First-principles data

ordered Cs₀.₅Na₀.₅F in P4/mmm, tetragonal
functional: PBEsol
remark: doubtful: the cell and its end members may not have kept one structure
energy of mixing from CsF and NaF in the Fm-3m structure: 222.4 meV/atom